Simulation summary

Within DFT-r2SCAN, Cu-Ti metallic glass (26 at.% Ti, balance Cu) (remark: a learned potential made the glass; some cells are partly ordered; not converged) is found to have an absolute Seebeck coefficient at 300 K of 4.4 μV K⁻¹.